Calculated properties

With r2SCAN, we obtain for SrLa₃Rh₈ (R3m) a ρλ product along the least favorable axis of 19.8 ×10⁻¹⁶ Ω m².

Calculations on ZrNiAl-type TbPdAl with r2SCAN yield a ρλ product along the least favorable axis of 24.0 ×10⁻¹⁶ Ω m².

With r2SCAN, we obtain for Ba2PdPtCu6 (R-3m) a ρλ product along the least favorable axis of 347 ×10⁻¹⁶ Ω m².

With r2SCAN, we obtain for Ti2MnRh2CuAl2 (P-4m2) a ρλ product along the least favorable axis of 22.2 ×10⁻¹⁶ Ω m².

Calculations on Rh₁₀BP₄ (R3̄m) with r2SCAN yield a ρλ product along the least favorable axis of 17.0 ×10⁻¹⁶ Ω m².

Calculations on Nb₁₂ZnSn₃ (Pmmm) with r2SCAN yield a ρλ product along the least favorable axis of 13.0 ×10⁻¹⁶ Ω m².

Calculations on Sc₄Mg₃Co (P4/mmm) with r2SCAN yield a ρλ product along the least favorable axis of 42.3 ×10⁻¹⁶ Ω m² and a spin polarization P of the electric current of 31 %.

With r2SCAN, we obtain for KAu₅ (P6/mmm) a ρλ product along the least favorable axis of 21.5 ×10⁻¹⁶ Ω m².

Calculations on CaMg₉Rh₂ (I4₁/amd) with r2SCAN yield a ρλ product along the least favorable axis of 24.6 ×10⁻¹⁶ Ω m².

With r2SCAN, we obtain for Sr₈CuGa₂ (C2/m) a ρλ product along the least favorable axis of 81.2 ×10⁻¹⁶ Ω m².

With r2SCAN, we obtain for ZrPS (Immm) a ρλ product along the least favorable axis of 237 ×10⁻¹⁶ Ω m².

With r2SCAN+rVV10, we obtain for Y6P2Te3Se (C2/m) a ρλ product along the least favorable axis of 58.6 ×10⁻¹⁶ Ω m².

Calculations on VRhAu (Cmcm) with r2SCAN yield a ρλ product along the least favorable axis of 29.1 ×10⁻¹⁶ Ω m².

Calculations on Pd₇AuTe₂ (I4/mmm) with r2SCAN yield a ρλ product along the least favorable axis of 16.2 ×10⁻¹⁶ Ω m².

Calculations on Sr₂GaSn₃ (Pmm2) with r2SCAN yield a ρλ product along the least favorable axis of 30.1 ×10⁻¹⁶ Ω m².

Calculations on Mg₃Pd₂Hg₃ (P6̄2m) with r2SCAN yield a ρλ product along the least favorable axis of 17.0 ×10⁻¹⁶ Ω m².